At the r2SCAN+U level, Li4MnV3O8 (space group C2/m, #12) shows a magnetization M of 0.12 Bohr magnetons per atom.

According to r2SCAN, PtO(OH)2 (space group P212121, #19) (remark: the magnetic order is undecided) has a magnetization M of 0.07 Bohr magnetons per atom.

According to r2SCAN, LuCuO3 (space group Pnma) has a magnetization M of 0.00 Bohr magnetons per atom.

According to AM05, Bi2RuAlO6 (space group R-3m, #166) (keeping the Bi2RuFeO6 lattice) has a magnetization M of 0.10 Bohr magnetons per atom.

According to r2SCAN+rVV10, HgMoTe2 (space group P63/mmc, #194) has a magnetization M of 0.00 Bohr magnetons per atom.

According to LDA, Ge2Cu3ZnO6 (space group P4mm, #99) (keeping the Ge2Sn3ZnO6 lattice) (remark: doubtful) has a magnetization M of 0.04 Bohr magnetons per atom.

At the r2SCAN level, BaLaF6 (space group P-1, #2) shows a magnetization M of 0.12 Bohr magnetons per atom.

According to r2SCAN, Sc4Fe3Al16 (space group P4/mmm, #123) has a magnetization M of 0.00 Bohr magnetons per atom.

At the r2SCAN level, CaMn4Al8 (space group I4/mmm, #139) shows a magnetization M of 0.00 Bohr magnetons per atom.

At the GAM level, TiTaNbMn3 (space group I4/mmm, #139) shows a magnetization M of 0.12 Bohr magnetons per atom.

According to HSE06+D3, AsTeSe (space group P21/c, #14) has a magnetization M of 0.00 Bohr magnetons per atom.

According to PBEsol, Fe3CuBi2Sb2Te4 (space group P1, #1) (superlattice with a 2 + 2 repeat) (remark: not the ground state) has a magnetization M of 0.61 Bohr magnetons per atom.

According to r2SCAN, La5Pd2Sn (space group I4/mcm, #140) has a magnetization M of 0.10 Bohr magnetons per atom.

According to PBEsol+SOC, ZnSm2Y (space group P4mm, #99) (keeping the MgSm2Y lattice) has a magnetization M of 3.31 Bohr magnetons per atom.

At the r2SCAN+U level, NiFe5O8 (space group C2/m, #12) shows a magnetization M of 0.43 Bohr magnetons per atom.

At the r2SCAN level, Co4Zn (space group I4/m, #87) shows a magnetization M of 1.39 Bohr magnetons per atom.